Simulation summary

compound; space group; functional; result
Pd5AlSe; P4/mmm; r²SCAN; "hull distance 14 meV atom⁻¹; cohesive energy 4.29 eV atom⁻¹; DOS at the Fermi level 0.52 per eV per atom; Sommerfeld constant without mass enhancement 8.54 mJ/(mol K²); crystal density 9.61 g/cm3"
cubic NiPtZn2; Fm-3m, #225; r²SCAN; "hull distance 31 meV atom⁻¹; cohesive energy 3.74 eV atom⁻¹; DOS at the Fermi level 0.38 per eV per atom; Sommerfeld constant without mass enhancement 3.56 mJ/(mol K²); crystal density 12.27 g/cm3; formation energy E_f calculated with spin–orbit coupling (SOC) -0.408 eV atom⁻¹"
rhombohedral Ca3Zn8In; R3m, #160; r²SCAN; "hull distance 91 meV atom⁻¹; cohesive energy 1.94 eV atom⁻¹; DOS at the Fermi level 0.38 per eV per atom; Sommerfeld constant without mass enhancement 10.7 mJ/(mol K²); crystal density 5.52 g/cm3"
tetragonal Na3Ba(O2)4; I4/mmm, #139; r²SCAN; "hull distance 49 meV atom⁻¹; cohesive energy 3.45 eV atom⁻¹; DOS at the Fermi level 0.48 per eV per atom; Sommerfeld constant without mass enhancement 13.7 mJ/(mol K²); crystal density 3.29 g/cm3"